Q: What does G0W0 with spin-orbit coupling give for tetragonal AgMg2GaS4 (I-42m)?
A: The computed energy gap is 3.71 eV.

Q: What does r2SCAN give for cubic Zr6In2N (Fm-3m)?
A: The computed energy gap is 0.00 eV.

Task: estimate the HSE06+D3 result for triclinic C18H4Br4N4S4 (P-1) (at 2 GPa).
Answer: computed energy gap 1.94 eV

Q: What does PBEsol give for tetragonal MgIn2GeN4 (I-42m)?
A: The computed energy gap is 0.85 eV.